Within r2SCAN+rVV10, C₈H₂₄Cl₂N₂Si₄ [#14] is found to have an unsigned quadrupole coupling constant (QCC) of Cl of 31.9 MHz and a max. NQR freq. (Cl) of 15.9 MHz.
CaP₆N₁₂H₄ [#64] was studied in DFT (r2SCAN), where its unsigned quadrupole coupling constant (QCC) of H equals 0.232 MHz and its max. NQR freq. (H) equals 0.184 MHz.
TaNbCS₂ [#156] was studied in r2SCAN+rVV10, where its unsigned quadrupole coupling constant (QCC) of Nb equals 24.6 MHz, its max. NQR freq. (Nb) equals 4.10 MHz, its EFG tensor eigenvalue V_zz for C equals 0.16 ×10²¹ V/m² and its asymmetry parameter of the electric field gradient at C equals 0.00.
Sc6MoSb2 [P-62m] was studied in DFT (r2SCAN), where its unsigned quadrupole coupling constant (QCC) of Sb equals 0.526 MHz and its max. NQR freq. (Sb) equals 0.158 MHz.
Within DFT (r2SCAN), LaCoN3 [P-1] is found to have an unsigned quadrupole coupling constant (QCC) of Co of 47.5 MHz and a max. NQR freq. (Co) of 9.23 MHz.
Tl₂CeSe₂Cl₂ [#139] was studied in r2SCAN+rVV10, where its unsigned quadrupole coupling constant (QCC) of Cl equals 7.24 MHz and its max. NQR freq. (Cl) equals 3.62 MHz.
CsBiCuBr5 [C2/c] was studied in r2SCAN+rVV10, where its unsigned quadrupole coupling constant (QCC) of Bi equals 164 MHz, its max. NQR freq. (Bi) equals 27.1 MHz, its EFG tensor eigenvalue V_zz for Cu equals -0.37 ×10²¹ V/m², its asymmetry parameter of the electric field gradient at Cu equals 0.57, its unsigned quadrupole coupling constant (QCC) of Cu equals 1.98 MHz and its max. NQR freq. (Cu) equals 1.04 MHz.
Hf₂TiNiIr₂Al₃ [#38] was studied in DFT (r2SCAN), where its unsigned quadrupole coupling constant (QCC) of Ti equals 22.3 MHz, its max. NQR freq. (Ti) equals 4.74 MHz, its EFG tensor eigenvalue V_zz for Ni equals 3.21 ×10²¹ V/m², its asymmetry parameter of the electric field gradient at Ni equals 0.07, its unsigned quadrupole coupling constant (QCC) of Ni equals 12.6 MHz and its max. NQR freq. (Ni) equals 6.29 MHz.